DFT results

Compound, Space group, Theory, Electronic DOS in a window of about ±0.4 eV centered on the Fermi energy [states/eV per atom], Spin polarization around the Fermi energy [%], Maximum local spin moment [μ_B]
Co₃Cu₈ intermetallic, No. 12, SOGGA, 0.773, -58.22, 1.603